Crystal	Method	Spin moment of Ti [μB]	Spin moment of Ni [μB]
CsCl-type NiTi	PBEsol	0.00	0.00